compound	space group	theory	net magnetic moment μ [μ_B/atom]
CaIn2O4 (calcium indate)	Cm	DFT-HSE06	0.0